A (131)-oriented surface of monoclinic Mg5CdS6 in C2/m, no. 12 (outermost layer Mg5CdS6, subsurface Mg5CdS6) was studied in r²SCAN, where its outer atoms move out from slab middle (S) equals 0.07 Å, its outer atoms move out from slab middle (Mg) equals -0.13 Å and its outer atoms move out from slab middle (Cd) equals -0.04 Å.

The (110) surface of MgAg2Zn in Fm-3m (ending in MgAg2Zn over MgAg2Zn) was studied in r²SCAN, where its outer atoms move out from slab middle (Mg) equals 0.13 Å, its outer atoms move out from slab middle (Ag) equals -0.06 Å and its outer atoms move out from slab middle (Zn) equals -0.09 Å.

The (100) surface of Mg2SiO4 in Fd-3m (ending in half a plane of Mg2O4 over Si, Mg2O4 and Si) was studied in r²SCAN, where its outer atoms move out from slab middle (O) equals 0.17 Å and its outer atoms move out from slab middle (Mg) equals -0.51 Å.

Within r²SCAN, a (110)-oriented surface of antiperovskite Y3AlC (outermost layer half a layer of Y, subsurface YAlC) is found to have an outer atoms move out from slab middle (Y) of -0.47 Å.

Within r²SCAN, a (001)-oriented surface of triclinic RbSbBrF3 in P-1, no. 2 (outermost layer F, subsurface Rb) is found to have an outer atoms move out from slab middle (F) of -0.04 Å.

A (210)-oriented surface of cubic perovskite LaAlO3 (outermost layer half a layer of LaO, subsurface AlO2) was studied in r²SCAN, where its outer atoms move out from slab middle (La) equals -0.14 Å and its outer atoms move out from slab middle (O) equals -0.26 Å.

A (10-11)-oriented surface of rhombohedral Sc4Pd2AuZn in R-3m, no. 166 (outermost layer half a layer of Zn, subsurface Sc) was studied in r²SCAN, where its outer atoms move out from slab middle (Zn) equals -0.09 Å.

A (101)-oriented surface of orthorhombic Dy2Ni2Al in Immm, no. 71 (outermost layer half a layer of Al, subsurface Dy) was studied in r²SCAN, where its outer atoms move out from slab middle (Al) equals -0.23 Å.

A (102)-oriented surface of tetragonal NiPt3 in P4/mmm, no. 123 (outermost layer Pt, subsurface NiPt) was studied in r²SCAN, where its outer atoms move out from slab middle (Pt) equals -0.06 Å.

A (011)-oriented surface of orthorhombic LiLa2HO3 in Immm, no. 71 (outermost layer half a layer of LiH, subsurface O) was studied in r²SCAN, where its outer atoms move out from slab middle (Li) equals 0.03 Å and its outer atoms move out from slab middle (H) equals 0.34 Å.

Within r²SCAN, a (111)-oriented surface of cubic LaY3O6 in Ia-3, no. 206 (outermost layer 3 O, subsurface 6 O) is found to have an outer atoms move out from slab middle (O) of -0.12 Å.

A (011)-oriented surface of monoclinic Ba2Ca(HPO4)2(H2PO4)2 in P21/c, no. 14 (outermost layer H (out of BaHO2), subsurface BaO2 (out of BaHO2) and HO) was studied in r²SCAN, where its outer atoms move out from slab middle (H) equals 0.02 Å.